Computed values

Within r²SCAN, Sc2TiN3 (scandium titanium nitride) (space group Immm) is found to have a magnetization M of 0.00 μB per atom.
Na3MnH6 (space group R-3) (-3.6% biaxial strain in the (11-20) plane) was studied in PBEsol+SOC, where its magnetization M equals 0.20 μB per atom.
CaFeO2 (calcium iron oxide) (space group P-421m) was studied in r²SCAN+U, where its magnetization M equals 0.00 μB per atom.
ScV2O6 (space group Cm) was studied in r²SCAN+U, where its magnetization M equals 0.11 μB per atom.